monoclinic FrAg2CuSe2 [C2/m, no. 12] by r2SCAN+rVV10 => E(VB) − E(VB−1) 0.08 eV